First-principles data

According to hybrid DFT (HSE06), Ga4InAlAg2La2 in Pmm2 has a unit-cell volume of 215.9 Å³ and a number of formula units Z of 1. At the r2SCAN+SOC level, RuIr2 in Immm shows a conventional cell volume of 83.85 Å³ and a number of atoms in the cell of 6.